According to r²SCAN, LaAcTi<sub>2</sub>O<sub>6</sub> [Imm2] (remark: the magnetic order is undecided) has a net magnetic moment of 2.0 μB per formula unit.
According to r2SCAN+U+rVV10, K<sub>2</sub>MnBr<sub>2</sub>Cl<sub>2</sub> [Immm] has a net magnetic moment of 0.00 μB per formula unit.
According to GGA-PBE, LaMn<sub>2</sub>Si<sub>2</sub> [I4/mmm] (remark: other calculations of this phase find no net moment) has a net magnetic moment of 3.59 μB per formula unit.
According to r²SCAN, Li<sub>5</sub>MgZnAs<sub>3</sub> [Cm] has a net magnetic moment of 0.00 μB per formula unit.
According to HSE06+D3, Mn<sub>2</sub>Te<sub>2</sub>Se [P6<sub>3</sub>/mmc] (remark: the magnetic order is undecided) has a net magnetic moment of 8.01 μB per formula unit.
At the DFT-LDA level, AsMn<sub>2</sub>SbO<sub>6</sub> [R3m] (remark: another spin order may be lower) shows a net magnetic moment of 8.0 μB per formula unit.
At the r2SCAN+U level, CsMnHP3O10 [C2] shows a net magnetic moment of 0.00 μB per formula unit.
According to r²SCAN, CsZnRh<sub>2</sub>Te<sub>6</sub> [P-31m] has a net magnetic moment of 0.00 μB per formula unit.
According to r²SCAN, SrFe4Si2P2 [I4/mmm] has a net magnetic moment of 0.00 μB per formula unit.
According to r²SCAN, VPt<sub>6</sub>In [P4/mmm] has a net magnetic moment of 0.00 μB per formula unit.
At the r2SCAN+rVV10 level, CsK<sub>2</sub>Zn<sub>3</sub>Sb<sub>3</sub> [P6<sub>3</sub>/mcm] shows a net magnetic moment of 0.00 μB per formula unit.
According to r²SCAN, NaLi6Ni2N3 [P-3m1] has a net magnetic moment of 0.00 μB per formula unit.